Formula  Symmetry  Theory  Cell volume (8 atoms) [Å³]  Volume per atom [Å³]
SbOF2  No. 2  HSE06+D3  123.4  15.42